DFT results

formula; symmetry; theory; remark; total magnetic moment per formula unit [μB]
triclinic CdMn16Cr7O32; P1, #1; HSE06; the magnetic order is undecided; 4.00
monoclinic BiCu2InTe4; C2/m, #12; r2SCAN+rVV10; -; 0.00
tetragonal Cu2CrSiSe4; I-42m, #121; r2SCAN; another spin order may be lower; 4.0
Ca2AlNbO6; R-3; r2SCAN; -; 0.00